crystal; symmetry; theory; C45 [GPa]; C46 [GPa]; C56 [GPa]
Re2P5; P-1; r²SCAN; 2.9; 19.4; -3.5